According to r²SCAN + SOC, Fe12SiB5 in Immm has a spin magnetization μ₀M of 1.82 T.
According to r²SCAN + SOC, Fe2IrGa intermetallic in F-43m, cubic has a spin magnetization μ₀M of 1.26 T.
At the r²SCAN + SOC level, Y12Fe6Ga intermetallic in Im-3, cubic shows a spin magnetization μ₀M of 0.22 T.
At the r²SCAN + SOC level, C18H28MnN6O2S2 in P-1 shows a spin magnetization μ₀M of 0.11 T.
At the r²SCAN + SOC level, Mn2Fe3Ga3 intermetallic in Pmmm, orthorhombic shows a spin magnetization μ₀M of 1.52 T.
According to r²SCAN + SOC, CoNiRh2 intermetallic in I-4m2, tetragonal has a spin magnetization μ₀M of 1.13 T.
At the r²SCAN + SOC level, Pd3Pt2Au intermetallic in P4/mmm, tetragonal shows a spin magnetization μ₀M of 0.16 T.
At the r²SCAN + SOC level, CaSnVF6 in P-31c shows a spin magnetization μ₀M of 0.25 T.